Calculated properties

crystal	method	remark	result
amorphous 84TiO$_{2}$·8PbO·8WO$_{3}$	r2SCAN+rVV10	a learned potential made the glass	harmonic heat capacity (500 K) 0.637 J/(g K); harmonic heat capacity (600 K) 0.661 J/(g K)
amorphous Si79Al11B10 oxide	r2SCAN+rVV10	a learned potential made the glass; the cells have voids	harmonic heat capacity (500 K) 0.992 J/(g K); harmonic heat capacity (600 K) 1.06 J/(g K)
amorphous Sb40As20Te40	r2SCAN+rVV10	a learned potential made the glass	harmonic heat capacity (100 K) 0.177 J/(g K); harmonic heat capacity (150 K) 0.197 J/(g K); harmonic heat capacity (200 K) 0.205 J/(g K); harmonic heat capacity (250 K) 0.209 J/(g K); harmonic heat capacity (300 K) 0.212 J/(g K); harmonic heat capacity (400 K) 0.214 J/(g K)
amorphous Co$_{42}$Fe$_{23}$Si$_{14}$B$_{21}$	DFT-r2SCAN	a learned potential made the glass	harmonic heat capacity (500 K) 0.532 J/(g K); harmonic heat capacity (600 K) 0.544 J/(g K)
amorphous 25.8In$_{2}$O$_{3}$·28.9SnO$_{2}$·27.7ZnO·17.6WO$_{3}$	r2SCAN+rVV10	a learned potential made the glass	harmonic heat capacity (500 K) 0.428 J/(g K); harmonic heat capacity (600 K) 0.442 J/(g K)
amorphous 20.4Ga$_{2}$O$_{3}$·40.8GeO$_{2}$·20.4In$_{2}$O$_{3}$·18.3ZnO	r2SCAN+rVV10	a learned potential made the glass	harmonic heat capacity (100 K) 0.195 J/(g K); harmonic heat capacity (150 K) 0.284 J/(g K); harmonic heat capacity (200 K) 0.352 J/(g K); harmonic heat capacity (250 K) 0.405 J/(g K); harmonic heat capacity (300 K) 0.444 J/(g K); harmonic heat capacity (400 K) 0.496 J/(g K)
amorphous Sb$_{27}$Te$_{35}$Se$_{38}$	r2SCAN+rVV10	a learned potential made the glass	harmonic heat capacity (500 K) 0.229 J/(g K); harmonic heat capacity (600 K) 0.230 J/(g K)
amorphous 64.4ZnO·14.9Ga$_{2}$O$_{3}$·20.7SnO$_{2}$	r2SCAN+rVV10	a learned potential made the glass	harmonic heat capacity (500 K) 0.536 J/(g K); harmonic heat capacity (600 K) 0.552 J/(g K)
amorphous Ge$_{12}$Sb$_{19}$Se$_{69}$	r2SCAN+rVV10	a learned potential made the glass	harmonic heat capacity (100 K) 0.209 J/(g K); harmonic heat capacity (150 K) 0.245 J/(g K); harmonic heat capacity (200 K) 0.262 J/(g K); harmonic heat capacity (250 K) 0.271 J/(g K); harmonic heat capacity (300 K) 0.276 J/(g K); harmonic heat capacity (400 K) 0.281 J/(g K)
amorphous Ge$_{31}$As$_{12}$Te$_{47}$Se$_{10}$	r2SCAN+rVV10	a learned potential made the glass	harmonic heat capacity (100 K) 0.189 J/(g K); harmonic heat capacity (150 K) 0.218 J/(g K); harmonic heat capacity (200 K) 0.231 J/(g K); harmonic heat capacity (250 K) 0.238 J/(g K); harmonic heat capacity (300 K) 0.242 J/(g K); harmonic heat capacity (400 K) 0.246 J/(g K)
amorphous 80Ta$_{2}$O$_{5}$·14Y$_{2}$O$_{3}$·6Al$_{2}$O$_{3}$	r2SCAN+rVV10	a learned potential made the glass	harmonic heat capacity (100 K) 0.135 J/(g K); harmonic heat capacity (150 K) 0.197 J/(g K); harmonic heat capacity (200 K) 0.246 J/(g K); harmonic heat capacity (250 K) 0.283 J/(g K); harmonic heat capacity (300 K) 0.311 J/(g K); harmonic heat capacity (400 K) 0.348 J/(g K)
amorphous Ge$_{48}$Te$_{14}$Se$_{38}$	r2SCAN+rVV10	a learned potential made the glass	harmonic heat capacity (100 K) 0.219 J/(g K); harmonic heat capacity (150 K) 0.256 J/(g K); harmonic heat capacity (200 K) 0.274 J/(g K); harmonic heat capacity (250 K) 0.283 J/(g K); harmonic heat capacity (300 K) 0.288 J/(g K); harmonic heat capacity (400 K) 0.294 J/(g K)
amorphous 73SiO$_{2}$·27CaO	r2SCAN+rVV10	a learned potential made the glass	harmonic heat capacity (100 K) 0.282 J/(g K); harmonic heat capacity (150 K) 0.433 J/(g K); harmonic heat capacity (200 K) 0.554 J/(g K); harmonic heat capacity (250 K) 0.653 J/(g K); harmonic heat capacity (300 K) 0.733 J/(g K); harmonic heat capacity (400 K) 0.854 J/(g K)
amorphous Al$_{0.49}$Si$_{0.28}$Hf$_{0.23}$O$_{0.823}$N$_{0.621}$	r2SCAN+rVV10	a learned potential made the glass	harmonic heat capacity (100 K) 0.152 J/(g K); harmonic heat capacity (150 K) 0.251 J/(g K); harmonic heat capacity (200 K) 0.338 J/(g K); harmonic heat capacity (250 K) 0.411 J/(g K); harmonic heat capacity (300 K) 0.469 J/(g K); harmonic heat capacity (400 K) 0.551 J/(g K)
amorphous Al$_{0.75}$Hf$_{0.25}$O$_{1.349}$N$_{0.184}$	r2SCAN+rVV10	a learned potential made the glass	harmonic heat capacity (500 K) 0.599 J/(g K); harmonic heat capacity (600 K) 0.628 J/(g K)
amorphous 72SiO$_{2}$·14.3B$_{2}$O$_{3}$·13.7ZnO	r2SCAN+rVV10	a learned potential made the glass; the cells have voids	harmonic heat capacity (100 K) 0.279 J/(g K); harmonic heat capacity (150 K) 0.416 J/(g K); harmonic heat capacity (200 K) 0.532 J/(g K); harmonic heat capacity (250 K) 0.632 J/(g K); harmonic heat capacity (300 K) 0.716 J/(g K); harmonic heat capacity (400 K) 0.848 J/(g K)
amorphous Al57B43 oxide	r2SCAN+rVV10	a learned potential made the glass	harmonic heat capacity (100 K) 0.263 J/(g K); harmonic heat capacity (150 K) 0.434 J/(g K); harmonic heat capacity (200 K) 0.586 J/(g K); harmonic heat capacity (250 K) 0.716 J/(g K); harmonic heat capacity (300 K) 0.824 J/(g K); harmonic heat capacity (400 K) 0.986 J/(g K)
amorphous Ge50Si11Te39	r2SCAN+rVV10	a learned potential made the glass	harmonic heat capacity (500 K) 0.274 J/(g K); harmonic heat capacity (600 K) 0.276 J/(g K)
amorphous Si$_{91}$O$_{9}$ (mass density 2.335 g cm⁻³)	r2SCAN+rVV10	a learned potential made the glass	harmonic heat capacity (100 K) 0.298 J/(g K); harmonic heat capacity (150 K) 0.464 J/(g K); harmonic heat capacity (200 K) 0.586 J/(g K); harmonic heat capacity (250 K) 0.670 J/(g K); harmonic heat capacity (300 K) 0.729 J/(g K); harmonic heat capacity (400 K) 0.800 J/(g K)
amorphous Sb60S40	r2SCAN+rVV10	a learned potential made the glass	harmonic heat capacity (100 K) 0.202 J/(g K); harmonic heat capacity (150 K) 0.240 J/(g K); harmonic heat capacity (200 K) 0.259 J/(g K); harmonic heat capacity (250 K) 0.269 J/(g K); harmonic heat capacity (300 K) 0.275 J/(g K); harmonic heat capacity (400 K) 0.281 J/(g K)
amorphous 63HfO$_{2}$·19.9Al$_{2}$O$_{3}$·17.1Ta$_{2}$O$_{5}$	r2SCAN+rVV10	a learned potential made the glass	harmonic heat capacity (500 K) 0.389 J/(g K); harmonic heat capacity (600 K) 0.404 J/(g K)
amorphous Si53B47 oxynitride with 46% N	r2SCAN+rVV10	a learned potential made the glass	harmonic heat capacity (100 K) 0.232 J/(g K); harmonic heat capacity (150 K) 0.388 J/(g K); harmonic heat capacity (200 K) 0.531 J/(g K); harmonic heat capacity (250 K) 0.658 J/(g K); harmonic heat capacity (300 K) 0.769 J/(g K); harmonic heat capacity (400 K) 0.946 J/(g K)
amorphous 22.8PbO-5.8Bi$_{2}$O$_{3}$-13Al$_{2}$O$_{3}$-58.5SiO$_{2}$ (mol%)	r2SCAN+rVV10	a learned potential made the glass	harmonic heat capacity (500 K) 0.519 J/(g K); harmonic heat capacity (600 K) 0.546 J/(g K)
amorphous 56.2Al$_{2}$O$_{3}$·43.8ZrO$_{2}$	r2SCAN+rVV10	a learned potential made the glass	harmonic heat capacity (100 K) 0.195 J/(g K); harmonic heat capacity (150 K) 0.335 J/(g K); harmonic heat capacity (200 K) 0.455 J/(g K); harmonic heat capacity (250 K) 0.552 J/(g K); harmonic heat capacity (300 K) 0.626 J/(g K); harmonic heat capacity (400 K) 0.727 J/(g K)